Calculated properties

| crystal | symmetry | method | remark | magnetic moment [μB/formula unit] |
|---|---|---|---|---|
| Hf3NbRu3Co | Amm2 | BEEF-vdW | another spin order may be lower | 1.59 |
| ZnGaSbTe | Pmc21 | DFT-r2SCAN | - | 0.00 |
| FrCe2CuSe4 | Cmcm | r2SCAN+rVV10 | - | 0.00 |
| Co2PtCu4 | R3m | LDA (VWN) | another spin order may be lower | 3.36 |
| Ba2CrVSO5 | I4mm | AM05 | not the ground state | 3.0 |
| LiF | Fm-3m | PBE0 | - | 0.00 |
| Li2Ta4O11 | R-3c | DFT-r2SCAN | - | 0.00 |
| Li16Mn7MoTe8O48 | R3 | r2SCAN+U | - | 23.00 |